DFT results

DFT-r2SCAN gives CoNi₃Ge₃Sb₉ [R3̄] a conventional cell volume (hexagonal axes, 96 atoms) of 2124 Å³.
SCAN gives Ca₂Au [I4/mmm] a cell volume of 174.9 Å³ and a number of formula units Z of 2.
DFT-HSE06 gives Na₂InGaSe₄ [I4̄2m] a cell volume V of 460.0 Å³, a number of formula units Z of 2 and a volume per atom of 28.75 Å³.
DFT-r2SCAN gives PdSnIn₂ [Cmmm] a unit cell volume (8 atoms) of 201.6 Å³.
DFT-HSE06 gives Ta4GaGe [I422] a unit-cell volume of 200.8 Å³ and a number of formula units Z of 2.
DFT (LDA) gives Ba₂TaSnO₆ [P4/mmm] a cell volume of 144.0 Å³ and a number of formula units Z of 1.
DFT-r2SCAN predicts that LaPtAsO [P4/nmm] has a cell volume V (8 atoms) of 150.3 Å³.
DFT-r2SCAN gives ferroelectric LiTaO₃ a volume of the unit cell (hexagonal axes) of 315.5 Å³ and a number of atoms in the cell of 30.
DFT-PBEsol predicts that Y₂Au₂Sn [Immm] has a volume of the unit cell (10 atoms) of 230.2 Å³ and a volume per atom of 23.02 Å³.
vdW-DF3-opt2 gives La2TeBr2 [P-3m1] a cell volume of 168.5 Å³, a number of formula units Z of 1 and a volume per atom of 33.70 Å³.
B1WC gives LaInS₂ [R3̄m] a unit cell volume (hexagonal axes, 12 atoms) of 333.1 Å³.
PET-OMat-S (machine-learned potential) predicts that Ti3W2VN6 [Amm2] has a volume of the conventional unit cell of 231.3 Å³, a number of formula units Z of 2 and a volume per atom of 9.638 Å³.
r²SCAN+U predicts that Ca₅Y₃Mn₃Ti₅O₂₄ [P1] has a unit cell volume (Z = 1) of 449.2 Å³.
DFT-PBEsol gives SnSiO₄ [P6₃] a unit cell volume of 230.8 Å³ and a number of formula units Z of 2.
DFT-r2SCAN predicts that AlPO4 [P21] has a unit cell volume of 184.2 Å³ and a number of formula units Z of 2.
r²SCAN+D3(BJ) predicts that Sn4SSe7 [Cm] has a volume of the unit cell of 622.2 Å³, a number of formula units Z of 2 and a volume per atom of 25.93 Å³.
CHGNet 0.3.0 (machine-learned potential) gives SnHfO₄ [Cmmm] a unit-cell volume of 152.1 Å³ and a number of formula units Z of 2.
PBE+U gives Mn2TiV2O8 [P21/c] a cell volume of 315.6 Å³ and a number of atoms in the cell of 26.
DFT-HSE06 gives CaLaPtCu [Amm2] a volume of the unit cell (Z = 2) of 198.2 Å³.
DFT-r2SCAN gives Ba₂In₇ [P3̄m1] a unit cell volume of 270.0 Å³ and a number of formula units Z of 1.
DFT-PBE predicts that Ti [Fm-3m] has a cell volume of 69.61 Å³ and a number of atoms in the cell of 4.
DFT-PBEsol gives Ga₂Al₆As₆BiSb [Cm] a volume of the unit cell of 789.2 Å³ and a number of atoms in the cell of 32.
HISS+SOC predicts that HfIrSn [F-43m] has a cell volume V of 250.4 Å³, a number of atoms in the cell of 12 and a volume per atom of 20.87 Å³.
DFT-r2SCAN gives Ni₉AlSb₂ [P4/mmm] a unit cell volume of 144.1 Å³, a number of formula units Z of 1 and a volume per atom of 12.01 Å³.